Calculated properties

With r2SCAN with spin–orbit coupling, we obtain for TaMoCo₆ [P-6m2] an anisotropy constant K of 1.48 MJ/m³ and a magnetic anisotropy ΔE of 0.14 meV per magnetic atom. With r2SCAN with spin–orbit coupling, we obtain for Cs₂LiFe(CN)₆ [Fm-3m] an anisotropy constant K of 0.011 MJ/m³ and a magnetic anisotropy ΔE of 0.019 meV per magnetic atom. With r2SCAN with spin–orbit coupling, we obtain for Cs2CrTe3O12 [R-3m] an anisotropy constant K of 0.071 MJ/m³ and a magnetic anisotropy ΔE of 0.11 meV per magnetic atom. With r2SCAN with spin–orbit coupling, we obtain for CaCo₂In₅ [Immm] an anisotropy constant K of 0.62 MJ/m³ and a magnetic anisotropy ΔE of 0.34 meV per magnetic atom. With r2SCAN with spin–orbit coupling, we obtain for VCrIr₆ [P-6m2] an anisotropy constant K of 3.67 MJ/m³ and a magnetic anisotropy ΔE of 2.5 meV per magnetic atom. With r2SCAN with spin–orbit coupling, we obtain for BaCoV₂O₈ [P-3] an anisotropy constant K of 0.0003 MJ/m³, a magnetic anisotropy ΔE of 0.0003 meV per magnetic atom and a magnetization due to electron spin of 0.07 T. Calculations on Ba3InRu2O9 [P63/mmc] with r2SCAN with spin–orbit coupling yield an anisotropy constant K of -3.49 MJ/m³ and a magnetic anisotropy ΔE of -2.3 meV per magnetic atom. Calculations on Ti2TaCo3 [P4/mmm] with r2SCAN with spin–orbit coupling yield an anisotropy constant K of -1.98 MJ/m³, a magnetic anisotropy ΔE of -0.34 meV per magnetic atom and a magnetization due to electron spin of 0.52 T. Calculations on Ta₂WFe [P4/mmm] with r2SCAN with spin–orbit coupling yield an anisotropy constant K of 6.91 MJ/m³, a magnetic anisotropy ΔE of 2.7 meV per magnetic atom, a magnetic anisotropy field H_K of 85 T, a hardness parameter κ of 14.42, a BH_max limit of 8 kJ/m³ and a magnetization due to electron spin of 0.20 T. Calculations on Cu2Cr3HfSe8 [R-3m] with r2SCAN with spin–orbit coupling yield an anisotropy constant K of -0.12 MJ/m³, a magnetic anisotropy ΔE of -0.075 meV per magnetic atom and a magnetization due to electron spin of 0.34 T. With r2SCAN with spin–orbit coupling, we obtain for 2H-vanadium(IV) sulfide an anisotropy constant K of -0.40 MJ/m³ and a magnetic anisotropy ΔE of -0.13 meV per magnetic atom. Calculations on Mn4FeCo10Si5 [R-3m] with r2SCAN with spin–orbit coupling yield an anisotropy constant K of -0.0050 MJ/m³, a magnetic anisotropy ΔE of -0.0004 meV per magnetic atom and a magnetization due to electron spin of 1.39 T. With r2SCAN with spin–orbit coupling, we obtain for Cs₃CrF₆ [C2/m] an anisotropy constant K of 0.0007 MJ/m³, a magnetic anisotropy ΔE of 0.0010 meV per magnetic atom and a magnetization due to electron spin of 0.17 T. With r2SCAN with spin–orbit coupling, we obtain for Cr₂Pd₉Ag [P4/mmm] an anisotropy constant K of -0.31 MJ/m³ and a magnetic anisotropy ΔE of -0.17 meV per magnetic atom. With r2SCAN with spin–orbit coupling, we obtain for V4AuGeN2 [P-6m2] an anisotropy constant K of -0.93 MJ/m³ and a magnetic anisotropy ΔE of -0.14 meV per magnetic atom. With r2SCAN with spin–orbit coupling, we obtain for ScMnB₄ [Pbam] an anisotropy constant K of 0.12 MJ/m³ and a magnetic anisotropy ΔE of 0.039 meV per magnetic atom.